DFT results

| crystal | space group | theory | result |
|---|---|---|---|
| Mg₃SeO₆ | R3̄ | r2SCAN meta-GGA | rms displacement along one axis at 0 K (Mg) 0.049 Å; rms displacement along one axis at 0 K (Se) 0.030 Å; rms displacement along one axis at 0 K (O) 0.052 Å |
| SnK₂F₈ | C2/m | r2SCAN meta-GGA | nearest neighbours (F–F) 1.41 Å; nearest neighbours (Sn–F) 1.97 Å; nearest neighbours (K–F) 2.62 Å |